Cr3C(010) (Pnma)/silver orthosilicate (110) (P4_2/n) stack / r2SCAN+rVV10 with HSE06 band edges (remark: this method failed a lab check: a barrier's change between two metals on one substrate) / Schottky barrier height for electrons: 0.147 eV / Schottky barrier height for holes: 1.65 eV
Ta5Ga3 intermetallic in I4/mcm, No. 140 / r²SCAN / temperature derivative of thermal pressure in the a direction at 300 K: 4.1 MPa/K / b-axis thermal pressure coefficient at 300 K: 4.1 MPa/K / thermal pressure slope ∂Pth/∂T along c at 300 K: 4.5 MPa/K
β-gallium oxide in C2/m, No. 12, nearest-neighbor Ti(Ga)–Be(Ga) pair / HSE (remark: shallow levels aren't counted) / minimum stable defect charge q: -1 e
barium calcium platinum antimonide (Ba2CaPt4Sb3) in P-4m2, No. 115 / r2SCAN+rVV10 / interband part of Im ε(ω) at a photon energy of 0.5 eV: 30 / interband part of Im ε(ω) at a photon energy of 0.75 eV: 26 / interband part of Im ε(ω) at a photon energy of 1 eV: 21 / interband part of Im ε(ω) at a photon energy of 1.25 eV: 17 / interband part of Im ε(ω) at a photon energy of 1.5 eV: 14 / interband part of Im ε(ω) at a photon energy of 2 eV: 13
amorphous Ta41Zn24Ti23W12 oxide / r²SCAN (remark: a learned potential made the glass) / total dielectric constant (electronic + ionic): 18.3
C16H16Ag2F6N2O6S4 in P-1, No. 2 / r2SCAN+rVV10 / energy above the hull (EAH): 287 meV/atom / crystal binding energy relative to isolated atoms: 4.57 eV per atom / crystallographic density Dx: 2.31 g/cc
lithium calcium germanide (LiCaGe) in Pnma, No. 62 / r²SCAN / interband part of Im ε(ω) at a photon energy of 0.5 eV: 39 / interband part of Im ε(ω) at a photon energy of 0.75 eV: 28 / interband part of Im ε(ω) at a photon energy of 1 eV: 20 / interband part of Im ε(ω) at a photon energy of 1.25 eV: 16 / interband part of Im ε(ω) at a photon energy of 1.5 eV: 9.8 / interband part of Im ε(ω) at a photon energy of 2 eV: 5.3
PtAu intermetallic in P4/nmm, No. 129 / r²SCAN / E_f: 0.03 eV per atom